First-principles data

When PdNiSi2 [P21] is calculated with PBE, the unit cell volume (Z = 2) is 104.7 Å³ and the volume per atom is 13.08 Å³.
We ran optB86b-vdW on Pt2Te3 [P21/m] and found that its volume of the conventional unit cell is 237.7 Å³ and its number of formula units Z is 2.
When Li4PaO5 [I4/m] is calculated with r2SCAN, the volume of the conventional unit cell is 204.8 Å³, the number of atoms in the cell is 20 and the volume per atom is 10.24 Å³.
When C12H13ClN2OS [P-1] is calculated with r²SCAN+rVV10, the conventional cell volume (60 atoms) is 591.6 Å³ and the volume per atom is 9.860 Å³.
We ran PBEsol on HgIn2PbI4 [C2/m] and found that its conventional cell volume is 575.3 Å³, its number of atoms in the cell is 16 and its volume per atom is 35.96 Å³.
When GeAs2O4F2 [P1] is calculated with PBE, the conventional cell volume (9 atoms) is 182.2 Å³.
When ZnAgVO4 [I-4] is calculated with r2SCAN, the cell volume (Z = 2) is 211.3 Å³ and the volume per atom is 15.09 Å³.
We ran PET-OMAD-S (machine-learned potential) on rock-salt rubidium chloride and found that its conventional cell volume is 280.1 Å³ and its number of atoms in the cell is 8.
When Be2STe [I-42d] is calculated with PBEsol, the unit cell volume is 283.7 Å³ and the number of formula units Z is 4.
We ran HSE06 on PuSi2 [Cmmm] (remark: doubtful: the cell isn't fully relaxed) and found that its cell volume (Z = 2) is 113.4 Å³.
We ran SevenNet-l3i5 (machine-learned potential) on Mg3InGaO6 [R3m] and found that its volume of the unit cell (hexagonal axes, Z = 3) is 402.1 Å³ and its volume per atom is 12.18 Å³.
We ran r²SCAN+rVV10 on NaSr5Ca2MnMo7O32 [P-4] and found that its cell volume V is 661.4 Å³ and its number of formula units Z is 1.